First-principles data

According to PET-OMat-S (machine-learned potential), CoRh4 [C2/m] has a volume of the unit cell (Z = 2) of 135.4 Å³ and a volume per atom of 13.54 Å³.

According to r2SCAN, AgNd5Se8 [I-4] has a unit-cell volume (28 atoms) of 711.2 Å³ and a volume per atom of 25.40 Å³.

At the r2SCAN0 level, olivine Cd2GeO4 shows a unit cell volume (Z = 4) of 377.7 Å³.

At the r2SCAN level, GaGeMn2Y [I4mm] shows a cell volume V of 181.4 Å³ and a number of formula units Z of 2.

At the PET-OMat-S (machine-learned potential) level, Cu2FeGe3 [Cmmm] shows a unit cell volume (12 atoms) of 181.9 Å³.

According to r2SCAN, Nb2OsH2 [I4/mmm] has a unit cell volume (10 atoms) of 111.1 Å³.

According to r2SCAN, BBeN3Si [C222] has a volume of the unit cell (24 atoms) of 178.3 Å³.

According to HSE06, baddeleyite-type TiO2 [P21/c] has a unit cell volume of 115.0 Å³ and a number of formula units Z of 4.

At the PBE level, Mn3Te4Zn [P-3m1] shows a conventional cell volume of 184.7 Å³ and a number of atoms in the cell of 8.

At the GFN1-xTB (tight binding) level, CSi7 [P-43m] shows a unit-cell volume (Z = 1) of 151.1 Å³.

At the PBEsol level, CaTiAs2O8 [P-3] shows a volume of the unit cell (Z = 1) of 161.7 Å³ and a volume per atom of 13.48 Å³.

At the r2SCANh level, Cs2F5V [P4/mmm] shows a cell volume V (Z = 1) of 173.7 Å³.

According to HSE06, Ni2Cu2In5Bi [P3m1] has a cell volume of 193.5 Å³ and a number of formula units Z of 1.

At the PBEsol level, AlGa3N3Sb [R3m] shows a volume of the unit cell (hexagonal axes) of 353.2 Å³, a number of atoms in the cell of 24 and a volume per atom of 14.71 Å³.

According to rev-vdW-DF2, BInN2 [Amm2] has a conventional cell volume (24 atoms) of 287.9 Å³.

At the RPBE level, cubic O3SrTi [Pm-3m] shows a unit cell volume (5 atoms) of 62.29 Å³.